Calculated properties

Crystal	Space group	System	Method	Result	experiment
CsPbTmBr6	P312	-	r2SCAN+rVV10	mh* (ab plane) 5.5 m₀; hole effective mass along [001] 13 m₀	-
33R-silicon carbide	-	-	r²SCAN	ΔE_hull 0.0 meV per atom; cohesive energy (E_coh) 6.44 eV atom⁻¹; calculated density 3.22 g/cm3	SiC (4H, P63mc): density 3.21 g/cm³; SiC (phase not stated): cohesive energy 283 kcal/mol (heat of vaporization)
orthorhombic F6Rb2V	Immm	-	r2SCAN+U shifted to the HSE06 gap	long-wavelength refractive index 1.50; high-frequency dielectric constant 2.24; index of refraction n for 589 nm light 1.51; static electronic birefringence 0.016; optical anisotropy Δn (589 nm) 0.017; νd 52	-
MgCo4O8	C2/m	-	r2SCAN+U	formation enthalpy -1.31 eV atom⁻¹	-
cubic B2N4Sr3	Pm-3m	-	r2SCAN+rVV10	calculated density 3.85 g/cm3; energy relative to competing phases 9 meV per atom; cohesive energy (E_coh) 5.50 eV atom⁻¹	B2N4Sr3 (α, cubic, Im-3m): density 3.8 g/cm³ (calculated from X-ray cell)
orthorhombic ordered Ba0.5Sr0.25Ca0.25	Pmmm	-	r²SCAN	ρλ figure of merit along the worst transport axis 51.8 ×10⁻¹⁶ Ω m²; transport spin polarization Pt 6 %	-
monoclinic GaGeNSr2	P21/m	at 600 K	r²SCAN	median speed of heat-carrying phonons along the lowest-κ direction 1.7 km/s; median phonon scattering time for heat-carrying modes in the direction of poorest heat conduction 7.9 ps	-
CaRhSi	P21/c	-	r²SCAN	ωp 2.52 eV; Fermi-surface rms average of vF 3.91 ×10⁵ m/s; product of resistivity and mean free path 32.4 ×10⁻¹⁶ Ω m²; minimum plasma frequency 1.77 eV; maximum plasma frequency 2.91 eV; ρλ product along the best axis 25.1 ×10⁻¹⁶ Ω m²	-